Calculated properties

When PdF3 (palladium(II,IV) fluoride) (R-3c) is calculated with DFT (r2SCAN), the calculated band-gap energy is 0.00 eV.